Calculated properties

Ba3CrO6 (Cmc21) / r²SCAN (remark: signs depend on the cell's orientation) / clamped-ion electro-optic coefficient r33: 7.62 pm/V / clamped-ion electro-optic coefficient r51: -4.38 pm/V / clamped-ion electro-optic coefficient r13: -5.10 pm/V / clamped-ion electro-optic coefficient r42: -0.55 pm/V / clamped-ion electro-optic coefficient r23: -0.69 pm/V
monoclinic PdS2 (C2/m), hole-type charge carriers / HSE06 + SOC / max. power factor/τ (T = 300 K): 7.7 ×10¹⁰ W/(m K² s) / max. power factor/τ (T = 600 K): 21 ×10¹⁰ W/(m K² s) / max. power factor/τ (T = 900 K): 32 ×10¹⁰ W/(m K² s)
triclinic C4H10N4Te2 (P-1), P = 4 GPa / LDA / calculated smallest valence-to-conduction band gap at the same k-point: 1.971 eV
orthorhombic SrHfO3 (Imma), conduction-band electrons / HSE06 + SOC / max. power factor/τ (Seebeck magnitude ≥ 100 μV/K, T = 300 K): 4.1 ×10¹⁰ W/(m K² s) / max. power factor/τ (Seebeck magnitude ≥ 100 μV/K, T = 600 K): 15 ×10¹⁰ W/(m K² s)